At the AM05 level, PtZrGeSi (space group Pmn21, no. 31) shows a ΔHf of -0.70 eV/atom.
According to r2SCAN+rVV10, PdBaSb3 (space group Cmcm, no. 63) has a ΔHf of -0.68 eV/atom.
At the r²SCAN level, AgPt5 (space group C2/m) shows a ΔHf of -0.01 eV/atom.
According to r²SCAN, a disordered solid solution of Ru0.267Al0.733P (space group F-43m, no. 216) has a ΔHf of -0.49 eV/atom.
At the r²SCAN level, MnLi3H7 (space group Cm, no. 8) shows a ΔHf of -0.23 eV/atom.
According to r²SCAN, Pt6Co5Fe (space group Immm, no. 71) has a ΔHf of -0.18 eV/atom.
At the r2SCAN+U level, Mn4O3F5 (space group Imm2) shows a ΔHf of -2.49 eV/atom.
According to r²SCAN, ReKRb4O6 (space group C2/m, no. 12) has a ΔHf of -1.79 eV/atom.
According to r²SCAN, RhCaAs (space group P-62m, no. 189) has a ΔHf of -0.99 eV/atom.
According to r²SCAN, GaZn3Au4La2 (space group P-4m2, no. 115) has a ΔHf of -0.65 eV/atom.
According to r2SCAN+rVV10, KNbSe2 (space group P63/mmc) has a ΔHf of -1.20 eV/atom.
According to r2SCAN+rVV10, Tl2TcBr4Cl2 (space group C2/m) has a ΔHf of -0.96 eV/atom.